First-principles data

* CdZn4Te4Se in Imm2, V on Cd's site: the study of a defect in HSE06 (with r2SCAN+rVV10's lattice and size correction) defect's donor level by HSE06, below the conduction-band bottom 1.49 eV, defect's deepest level by HSE06, from the nearer band edge 0.55 eV
* SnO2(110) [P42/mnm] on an AgCd2GaS4(100) [Pmn21] substrate: r2SCAN+rVV10 work of separation 1.08 J/m², shortest distance across 1.92 Å, interface dipole 0.233 eV
* Sb2Se3 in Fdd2, electrons: r2SCAN+SOC (remark: The undoped crystal's own electrons and holes change the coefficient by 10 μV/K or more up to 10¹⁹ per cm³ at 600 K and up to 10²⁰ at 900 K, and the second set's often at heavier doping and lower temperature too. Those values hang on the gap, and on giving electrons and holes the same relaxation time. r2SCAN usually makes a gap too narrow. HSE06 gives these bands a gap of 0.39 eV) highest power factor over relaxation time (with a coefficient of at least 100 microvolt per K, 300 K) 4.4 ×10¹⁰ W/(m K² s), highest power factor over relaxation time (with a coefficient of at least 100 microvolt per K, 600 K) 34 ×10¹⁰ W/(m K² s)
* CaMg2NP in P4/mmm: PET-OMAD-S (machine-learned potential) (remark: without LO-TO splitting) highest zone-center phonon frequency 563 cm-1
* Ag6Mo10O33 in P-1, C on O's site, site 2i at 0.19 0.18 0.52: r2SCAN with HSE06 band edges zero phonon line (hole capture at charge +1) 1.63 eV, relaxation energy (hole capture at charge +1) 0.76 eV, mean phonon energy (hole capture at charge +1) 80 meV, classical barrier to nonradiative capture (hole capture at charge +1) 0.25 eV, emission peak if radiative (hole capture at charge +1) 0.87 eV, emission width at 300 K (hole capture at charge +1) 0.61 eV
* a-SiCaOxNy (Si:Ca = 84:16, O:N = 82:18): r2SCAN+rVV10 (remark: a learned potential made the glass; this method failed its lab check; its conductivities tend to be low) Allen-Feldman thermal conductivity at 300 K 0.904 W/(m K), thermal diffusivity at 300 K 0.490 mm²/s
* Li2VF6 (lithium vanadium fluoride) in P2/m: r²SCAN formation energy -3.17 eV/atom
* CdZn2S3 (cadmium zinc sulfide) in P3m1, P = 1.5 GPa: GGA-PBEsol lowest optical phonon at the zone centre (negative if imaginary) 43.73 cm⁻¹
* Ti5As3 (titanium arsenide) in P63/mcm: r²SCAN bulk modulus 138 GPa
* Ga3Al5As8 (gallium aluminum arsenide) in Cm: optPBE-vdW calculated widest gap near the Fermi level 1.050 eV, calculated gap between filled and empty levels 1.050 eV
* Ba2Cu2CrF12 (barium copper chromium fluoride) in P-1: r2SCAN+U bulk over shear modulus 2.28, longitudinal sound speed 4.57 km/s, transverse sound speed 2.41 km/s, mean sound speed 2.69 km/s, Debye temperature 339 K, minimum lattice thermal conductivity 0.94 W/(m K)
* chalcopyrite BeSiAs2 in I-42d, antisite silicon on the arsenic sublattice (Si_As): r2SCAN with HSE06 band edges unpaired electrons (charge 0) 1, unpaired electrons (charge -1) 0.00
* scheelite-type TbCrO4: r2SCAN+U net moment without 4f moments 0.00 μB per formula unit
* HfW2(100) [Fd-3m] on a HfO2(100) [P42/nmc] substrate: r2SCAN+rVV10 shortest distance across 2.01 Å, interface dipole 1.20 eV
* CaLaRhPd intermetallic in Amm2: r²SCAN (remark: metallic, and in good metals electrons carry most of the heat) bulk over shear modulus 2.77, longitudinal sound speed 3.80 km/s, transverse sound speed 1.88 km/s, mean sound speed 2.11 km/s, Debye temperature 219 K, minimum lattice thermal conductivity 0.51 W/(m K)
* HgTe (mercury telluride) in F-43m: HSE06+SOC undoped Seebeck coefficient (300 K) -61 μV/K, undoped Seebeck coefficient (600 K) -56 μV/K, undoped Seebeck coefficient (900 K) -51 μV/K